| compound | symmetry | theory | result |
|---|---|---|---|
| triclinic C18H10F2N2O | P-1, no. 2 | r²SCAN+rVV10 | mean Bader basin volume (C) 10.2 Å³; mean Bader basin volume (H) 6.4 Å³; mean Bader basin volume (O) 13.3 Å³; mean Bader basin volume (N) 16.2 Å³; mean Bader basin volume (F) 15.1 Å³ |
| Zn14GaAl | P4/mmm | r²SCAN | states at the Fermi level 0.31 per eV per atom |
| tetragonal CaLa4N4 | I4/m, no. 87 | r²SCAN | states at the Fermi level per eV per atom of its element (Ca 3d) 0.23; states at the Fermi level per eV per atom of its element (La 5d) 0.42; states at the Fermi level per eV per atom of its element (La 4f) 0.036; states at the Fermi level per eV per atom of its element (N 2p) 0.035 |
| hexagonal LuMnO3 | P63cm, no. 185 | r²SCAN+rVV10 | elastic constant C33 372 GPa; elastic constant C44 105 GPa; elastic constant C66 56.7 GPa |